When Mo2 Ta1 W1 in Fm-3m is calculated with r2SCAN, the electronic density of states near the Fermi level (within about 0.2 eV) is 0.436 states/eV per atom, the Fermi velocity averaged over the Fermi surface is 7.521 10⁵ m/s, the Voigt–Reuss–Hill shear modulus is 119.9 GPa, the polycrystalline Young's modulus (Hill) is 313.3 GPa, the single-crystal elastic constant C11 is 480.2 GPa and the single-crystal elastic constant C12 is 164.2 GPa.

When fcc aluminum is calculated with LDA, the electronic density of states near the Fermi level (within about 0.2 eV) is 0.386 states/eV per atom and the Fermi velocity averaged over the Fermi surface is 15.01 10⁵ m/s.

We ran PBEsol on Cu1 Zn1 in P6_3/mmc and found that its electronic density of states near the Fermi level (within about 0.2 eV) is 0.304 states/eV per atom, its Voigt–Reuss–Hill shear modulus is 48.78 GPa, its polycrystalline Young's modulus (Hill) is 130.5 GPa, its single-crystal elastic constant C11 is 186.3 GPa, its single-crystal elastic constant C12 is 113.7 GPa and its single-crystal elastic constant C13 is 89.36 GPa. In the lab, Cu1 Zn1 (Pm-3m) shows a shear modulus of 36.9 GPa (298 K, Hill average of single-crystal elastic constants, ultrasonic). In the lab, Cu1 Zn1 (bcc) shows a Young's modulus of 98.067 GPa (polycrystal).

When Ag1 Rh2 Ru1 in P3m1 is calculated with PBE, the electronic density of states near the Fermi level (within about 0.2 eV) is 1.431 states/eV per atom and the Fermi velocity averaged over the Fermi surface is 2.836 10⁵ m/s.

We ran LDA on B1 tantalum carbide and found that its electronic density of states near the Fermi level (within about 0.2 eV) is 0.306 states/eV per atom and its Fermi velocity averaged over the Fermi surface is 9.785 10⁵ m/s.

When YRu2Ge2 in I4/mmm is calculated with r2SCAN, the electronic density of states near the Fermi level (within about 0.2 eV) is 0.478 states/eV per atom.

We ran PBEsol on LaZn in Pm-3m and found that its electronic density of states near the Fermi level (within about 0.2 eV) is 0.997 states/eV per atom, its Fermi velocity averaged over the Fermi surface is 4.430 10⁵ m/s, its Voigt–Reuss–Hill shear modulus is 27.27 GPa, its polycrystalline Young's modulus (Hill) is 69.89 GPa, its single-crystal elastic constant C11 is 73.98 GPa and its single-crystal elastic constant C12 is 42.97 GPa.

We ran PBEsol on Hf1 N3 Zr2 (10-10) in P-3m1 (slab thickness = 8.3 Å) and found that its electronic density of states near the Fermi level (within about 0.2 eV) is 0.510 states/eV per atom.

We ran PBEsol on the (110) surface of beta-Sn in I41/amd (4.1 Å film) and found that its electronic density of states near the Fermi level (within about 0.2 eV) is 0.566 states/eV per atom.

We ran r2SCAN on Cr3Si-type Nb3Sb (remark: doubtful) and found that its electronic density of states near the Fermi level (within about 0.2 eV) is 0.429 states/eV per atom.

When C2 Hf1 Mo1 V1 in R3m is calculated with r2SCAN, the electronic density of states near the Fermi level (within about 0.2 eV) is 0.290 states/eV per atom, the Voigt–Reuss–Hill shear modulus is 143.1 GPa, the polycrystalline Young's modulus (Hill) is 357.1 GPa, the single-crystal elastic constant C11 is 444.3 GPa, the single-crystal elastic constant C12 is 111.9 GPa and the single-crystal elastic constant C13 is 137.0 GPa.

When the (0001) surface of Ni3Sn in P63/mmc (8.4 Å film) is calculated with PBE (remark: doubtful), the electronic density of states near the Fermi level (within about 0.2 eV) is 0.921 states/eV per atom.